Calculated properties

formula, symmetry, functional, result
In21Li17O40, "Cm, monoclinic", r2SCAN, total spin moment 0.00 μB per formula unit
In2Be3O4, "P-421m, tetragonal", r2SCAN, M_tot 0.00 μB per formula unit